First-principles data

According to PET-OMat-S (machine-learned potential), InS (indium monosulfide) in Pnnm has a unit cell volume (Z = 4) of 214.7 Å³.
According to HSE06, RhV in Pmma has a cell volume of 53.15 Å³ and a number of formula units Z of 2.
According to GGA-PBEsol, CoScSi2Ta in C2/m has a unit cell volume of 289.8 Å³, a number of atoms in the cell of 20 and a volume per atom of 14.49 Å³.
At the r²SCAN level, Sc3Al2N5 in C2/m shows a unit cell volume of 203.9 Å³ and a number of formula units Z of 2.
According to PBEsol+D3(BJ), rock salt lutetium bismuthide in Fm-3m has a unit cell volume (Z = 4) of 220.6 Å³.
At the r2SCAN+rVV10 level, Br5Hg6Se4Tl in I4/m shows a cell volume V (Z = 4) of 1844 Å³.
At the LDA level, BaSrPb2Br8 in P-1 shows a unit cell volume of 413.3 Å³ and a number of formula units Z of 1.
According to r²SCAN, Tb2FeGa6 in Fm-3m has a conventional cell volume of 649.4 Å³ and a number of atoms in the cell of 36.